First-principles data

Y<sub>4</sub>IrGe<sub>3</sub> (Pmm2, #25) by r2SCAN => DOS at the Fermi level (SOC included) 0.61 per eV per atom
tantalum(IV) telluride (Pnma, #62) by r2SCAN+rVV10 => DOS at the Fermi level (SOC included) 0.46 per eV per atom
Sc<sub>2</sub>Ir<sub>3</sub>Al (P6<sub>3</sub>/mmc, #194) by r2SCAN => DOS at the Fermi level (SOC included) 0.43 per eV per atom, cohesive energy per atom with spin-orbit coupling (SOC) 6.14 eV per atom
SrRhIrGa₂ (P4/nmm, no. 129) by r2SCAN => DOS at the Fermi level (SOC included) 0.37 per eV per atom
Ca<sub>2</sub>UPuN<sub>4</sub> (P2/m, #10) by r2SCAN => DOS at the Fermi level (SOC included) 0.35 per eV per atom
CaBiUO<sub>2</sub> (I4mm, #107) by r2SCAN => DOS at the Fermi level (SOC included) 0.32 per eV per atom
TiWAs<sub>2</sub> (Imm2, #44) by r2SCAN => DOS at the Fermi level (SOC included) 0.10 per eV per atom
Mg<sub>3</sub>Au<sub>4</sub>Ge (R-3m, #166) by r2SCAN => DOS at the Fermi level (SOC included) 0.29 per eV per atom
V<sub>2</sub>Ru<sub>3</sub>Pt<sub>3</sub> (Pmmm, #47) by r2SCAN => DOS at the Fermi level (SOC included) 0.48 per eV per atom, cohesive energy per atom with spin-orbit coupling (SOC) 5.77 eV per atom
BiSnSe<sub>3</sub> (P2<sub>1</sub>/m, #11) by r2SCAN+rVV10 => DOS at the Fermi level (SOC included) 0.32 per eV per atom
Nb<sub>6</sub>GeSb (Pm-3, #200) by r2SCAN => DOS at the Fermi level (SOC included) 1.23 per eV per atom
DyAu₂Si₂ (I4/mmm, no. 139) by r2SCAN => DOS at the Fermi level (SOC included) 0.23 per eV per atom
Y<sub>6</sub>Pt<sub>2</sub>Sn (Immm, #71) by r2SCAN => DOS at the Fermi level (SOC included) 0.76 per eV per atom
Pu<sub>2</sub>Ir<sub>5</sub>B<sub>4</sub> (Fmmm, #69) by r2SCAN => DOS at the Fermi level (SOC included) 0.40 per eV per atom
YPtGa (Pnma) by r2SCAN => DOS at the Fermi level (SOC included) 0.51 per eV per atom
TlMn<sub>2</sub>S<sub>4</sub> (P2/m, #10) by r2SCAN => DOS at the Fermi level (SOC included) 0.40 per eV per atom
Pd<sub>3</sub>Au<sub>2</sub>Bi<sub>2</sub> (C2/m, #12) by r2SCAN => DOS at the Fermi level (SOC included) 0.35 per eV per atom
BaNiSn (C2/m) by r2SCAN+rVV10 => DOS at the Fermi level (SOC included) 0.96 per eV per atom
HgMnSbI6 (P312) by r2SCAN+U+rVV10 => DOS at the Fermi level (SOC included) 0.28 per eV per atom
Zr<sub>3</sub>NiRhIrAl<sub>3</sub> (P-6, #174) by r2SCAN => DOS at the Fermi level (SOC included) 0.46 per eV per atom, cohesive energy per atom with spin-orbit coupling (SOC) 5.74 eV per atom
Y<sub>5</sub>ZrSb<sub>6</sub> (C2/m, #12) by r2SCAN+rVV10 => DOS at the Fermi level (SOC included) 0.23 per eV per atom
RhAuZn2 (I4/mmm) by r2SCAN => DOS at the Fermi level (SOC included) 0.23 per eV per atom
Y<sub>3</sub>PtIn<sub>3</sub>Si<sub>2</sub> (P-62m, #189) by r2SCAN => DOS at the Fermi level (SOC included) 0.48 per eV per atom
Ca<sub>2</sub>Ir<sub>2</sub>InGe<sub>3</sub> (Cm, #8) by r2SCAN => DOS at the Fermi level (SOC included) 0.38 per eV per atom